We ran r²SCAN+D3(BJ) on HfZr2PtS8 [P2/m] (fixed HfZr2PtSe8 cell) and found that its mean nearest-neighbour distance is 2.513 Å and its avg. NN distance at the S site (3 neighbors) is 2.546 Å. When Ba3Bi2 [R-3] (on the lattice of Sr3Bi2) is calculated with DFT-r2SCAN, the mean nearest-neighbour distance is 3.368 Å and the mean first-shell distance ⟨R⟩ for the Ba site is 3.723 Å.